DFT results

| Compound | Symmetry | System | Theory | Range of ¹²¹Sb isomer shifts across sites [mm/s] | ¹²¹Sb Mössbauer quadrupole coupling [mm/s] |
|---|---|---|---|---|---|
| half-Heusler MgNiSb | F-43m | element: Sb | r²SCAN | 0.00 | 0.00 |